| Crystal | Symmetry | Case | Functional | Remark | Result |
|---|---|---|---|---|---|
| F4O2Rb2W | C2/m | - | r2SCAN | without LO-TO splitting | highest phonon wavenumber at q = 0 (without LO–TO splitting) 873 cm^-1 |
| Cl7K3Pa | Cm | - | r2SCAN+rVV10 | - | E_hull 28 meV/atom; E_coh per atom 4.01 eV/atom; density 2.92 g/cm^3; energy of formation including the spin-orbit interaction -2.302 eV/atom |
| AuBa2P | Fm-3m | temperature: 300 | derived from AMSET without the carriers' screening of phonons (r2SCAN's bands fitted to HSE06's, with spin-orbit coupling), and from the phonons' Boltzmann equation (r2SCAN) | - | dimensionless figure of merit at 600 K, optimised over electron concentration, with the phonon thermal conductivity scaled from 300 K 1.91 |
| AgCa2S4Y | P2/m | - | r2SCAN | - | stiffness matrix element C44 30.6 GPa; stiffness matrix element C55 34.3 GPa; stiffness matrix element C66 38.3 GPa; stiffness matrix element C15 -7.8 GPa; stiffness matrix element C25 2.9 GPa; stiffness matrix element C35 -0.3 GPa |
| Br6ThZn | C2/m | - | HSE06+D3(BJ) | - | bulk elastic modulus 21 GPa |
| C4H8O2 | P-1 | - | r2SCAN+rVV10 | - | conduction-band effective mass 8.80 mₑ |
| Cu6GaZn2 | C2/m | - | r2SCAN | - | maximum ρλ over the transport axes 8.61 ×10⁻¹⁶ Ω m² |
| H6N2Se4Zn | P21 | electron transport | r2SCAN+SOC | - | thermopower S with 1e+18 carriers/cm³ at room temperature -542 μV K⁻¹; thermopower S with 1e+19 carriers/cm³ at room temperature -345 μV K⁻¹; thermopower S with 1e+20 carriers/cm³ at room temperature -156 μV K⁻¹; thermopower S with 1e+21 carriers/cm³ at room temperature -35 μV K⁻¹ |
| AsOYZn | P4/nmm | - | r2SCAN | - | Y phonon band center 168 cm^-1; Zn phonon band center 136 cm^-1; As phonon band center 151 cm^-1; O phonon band center 418 cm^-1 |
| AuIr2Zn3Zr3 | P-62m | - | r2SCAN | - | stiffness matrix element C11 249 GPa; stiffness matrix element C12 116 GPa; stiffness matrix element C13 131 GPa; stiffness matrix element C33 171 GPa; stiffness matrix element C44 77.0 GPa |
| LaNi2Ag3 | P6/mmm | - | PBEsol | - | enthalpy of formation -0.1 eV/atom |
| PbCu2(AsO4)(OH)3·2H2O | P21/c | - | r2SCAN+rVV10 | - | hole effective mass along a direction 26° from [10−1] 16 mₑ |
| CeHTe | P-6m2 | - | r2SCAN | - | conduction-band effective mass 2.10 mₑ |
| Ga2GeMgN4 | I-4 | - | r2SCAN | - | shear elastic modulus 101 GPa; elastic modulus 257 GPa |
| Ba2BiMgO6 | Fm-3m | - | r2SCAN | - | bare Drude plasma energy 1.53 eV; lowest plasmon frequency 1.21 eV; optical transparency window width ΔE above the plasmon 1.86 eV; fraction of incident sunlight absorbed by an opaque specimen 82 %; luminous transmittance of a 10 nm thick film 95 %; average interband dielectric loss factor ε″ over the 800–2500 nm band 2.3 |
| I2PdSe6 | P-1 | - | r2SCAN+rVV10 | - | NN Se–Se separation 2.34 Å; closest Pd–Se contact distance 2.43 Å; closest Pd–I contact distance 2.64 Å |
| Fe3Si | Pm-3m | - | r2SCAN | - | L* 84; CIE 1976 a* coordinate -3; colour coordinate b* 10; C* value in CIELAB color space 11 |
| Cu2SSe3SnZn | P1 | - | r2SCAN | - | electron density-of-states effective mass 0.061 mₑ; N_C (300 K) 3.8e+17 per cm³; energy distance from the lowest conduction band to the next 1.69 eV; m_h* 0.71 mₑ; m_dh* 1.0 mₑ; valence band effective density of states N_v at room temperature 2.6e+19 per cm³ |
| Nb3Se4 | P63/m | at 600 K | r2SCAN | - | force from third-order IFCs as % of that from second-order IFCs at classical thermal displacements 22; four-phonon scattering as a percentage of all scattering of heat-carrying phonons 4; percentage of lattice thermal conductivity from wave-like tunnelling 6 |
| K2Se5Sn2 | C2/c | - | derived from G0W0@HSE06 | - | ΔE_g (G₀W₀ − HSE06) 0.49 eV |
| V(C4O4)(OH)·3H2O | P-1 | - | r2SCAN+U+rVV10 | - | enthalpy of formation -1.1 eV/atom |
| AlF6Ir | R-3 | - | r2SCAN shifted to the HSE06 gap | - | direct absorption onset at α = 1 μm⁻¹ 4.68 eV; calculated absorption onset energy minus bandgap 0.12 eV; direct absorption onset at α = 10 μm⁻¹ 4.84 eV; optical absorption coefficient for vertical transitions at a wavelength of 589 nm 0.00 per μm; ideal solar cell efficiency η (thickness L = 0.5 μm, direct absorption) 0.0 % |
| AcCuSeO6 | P312 | - | SevenNet-l3i5+D3(BJ) (machine-learned potential) | - | lowest q = 0 optical phonon frequency ν_opt (minus sign if imaginary) 84.25 cm^-1 |
| GaInSe3 | P63/mmc | - | vdW-DF3-opt2 | - | lowest q = 0 optical phonon frequency ν_opt (minus sign if imaginary) -122.5 cm^-1 |
| PS2Sc4Si | - | (100) surface slab, about 10 Å thick, with Al for the outermost Sc | HSE06 | - | calculated bandgap energy 0.0 eV |
| FeNb2PtSn2 | I-42d | at 600 K | r2SCAN | - | lattice thermal conductivity along the a axis 4.8 W/(m K); κ_lat (b axis) 4.8 W/(m K); κ_L along c 4.6 W/(m K) |
| Br2F4K2V | Fmmm | - | r2SCAN+U | - | opposite-spin valence band edge below the VBM 0.72 eV; onset of opposite-spin states above the bottom of the conduction band 0.70 eV |
| Ge13Si | R3 | - | PET-OMAD-S (machine-learned potential) | - | bulk elastic modulus 66 GPa |
| ordered W0.25Mo0.75(110) surface | Cmcm | 2 Mo termination above WMo | r2SCAN | - | WF 4.1 eV |
| R-3m RbDyS2(11-20) on top of R-3m GeSb2Te4(0001) | - | - | r2SCAN+rVV10 with HSE06 band edges | 4f levels left out | valence band offset ΔE_v (positive if lower in the substrate) -1.02 eV; conduction band offset ΔE_c (positive if lower in the substrate) 1.89 eV |
| CuFSSr | P4/nmm | - | PBEsol | - | conduction-band effective mass 0.32 mₑ |
| AsBePSn | I212121 | - | PBEsol | - | bulk elastic modulus 72 GPa |